Within HSE06 + SOC, holes in 2H-LiNbS2 is found to have a Seebeck coefficient α for a doping density of 1e+18/cm³ at 300 K of 411 μV/K, a Seebeck coefficient α for a doping density of 1e+19/cm³ at 300 K of 217 μV/K and a Seebeck coefficient α for a doping density of 1e+20/cm³ at 300 K of 71 μV/K.
Within r2SCAN, antimony-121 Mössbauer spectra of Ca2MgSbN [P4/mmm] is found to have a Sb isomer shift δ (vs. InSb) of 1.60 mm/s, a Sb Mössbauer quadrupole coupling constant e²qQ of 6.85 mm/s, a Vzz(Sb) of -15.6 ×10²¹ V/m² and an EFG asymmetry (Sb) of 0.00.